Computed values

We ran DFT (r2SCAN) on ZrTa2B6 in P6/mmm (plane: (0 0 1), along: 1 0 0) and found that its ideal strength τ_max for (001)[100] shear is 30.3 GPa and its γ at τ_max is 15 %.